Computed values

Formula; Symmetry; Theory; Result
Ba4 Cl5 Sb1; Immm; PBEsol; "unit-cell volume (Z = 2) 730.9 Å³; volume per atom 36.55 Å³"
As2 Sb1 Se1 Y4; P2/m; r2SCAN+rVV10; "conventional cell volume (Z = 1) 204.2 Å³; volume per atom 25.52 Å³"